Calculated properties

Bi2Hg4TaO2F8 in Pc / r2SCAN+rVV10 / volume of the conventional unit cell 572.9 Å³ / number of atoms in the cell 34
Bi2 Cs1 Nb3 O12 Rb2 in R32, #155 / r2SCAN meta-GGA / unit cell volume (hexagonal axes) 1191 Å³ / number of atoms in the cell 60 / volume per atom 19.85 Å³
Bi1 K2 Sb1 Te4 in C2/m, #12 / DFT (PBEsol) / volume of the conventional unit cell (Z = 2) 565.2 Å³
MgSiN2 (magnesium silicon nitride) in P3m1, #156 / DFT (PBEsol) / cell volume 43.62 Å³ / number of atoms in the cell 4
OsBr3 (osmium(III) bromide) in P63/mcm, #193 / r2SCAN+D3 / unit cell volume 212.9 Å³ / number of formula units Z 2 / volume per atom 26.61 Å³
TiIrO4 in I41md / DFT (PBEsol) / cell volume V 252.2 Å³ / number of atoms in the cell 24
Mo1 Na1 O4 Rb1 in Cc, #9 / r2SCANh / unit cell volume (Z = 4) 572.0 Å³ / volume per atom 20.43 Å³
BaAg2GeS4 in I222 / r2SCAN meta-GGA / unit cell volume 383.0 Å³ / number of atoms in the cell 16 / volume per atom 23.94 Å³
Ba2 S2 Se2 Ti1 in I4/mmm, #139 / PET-OMat-S (machine-learned potential) / conventional cell volume (14 atoms) 383.2 Å³
Sr(OH)2 (strontium dihydroxide) in Pnma, #62 / PET-MAD (a learned potential that was trained on r2SCAN), at its own relaxed structure and not DFT's / volume of the unit cell 231.6 Å³ / number of formula units Z 4
O5 Ta1 V1 in Pm, #6 / PET-MAD-S 1.6 (machine-learned potential) / unit-cell volume (Z = 1) 87.25 Å³
Br2 Li1 Rb1 in P4/nmm, #129 / HSE06 hybrid DFT / unit cell volume 252.0 Å³ / number of formula units Z 2
Be1 Co1 P1 in Pnma, #62 / r2SCAN meta-GGA / unit cell volume 130.2 Å³ / number of atoms in the cell 12
Fe2GaCrO6 in Cm / r2SCAN meta-GGA / unit-cell volume 214.8 Å³ / number of formula units Z 2
Li1 Na1 Te1 in P4/nmm, #129 / DFT (PBEsol) / unit cell volume 146.7 Å³ / number of formula units Z 2
Pt1 Rh2 Ru3 in P3m1, #156 / DFT-LDA / volume of the conventional unit cell (Z = 1) 80.93 Å³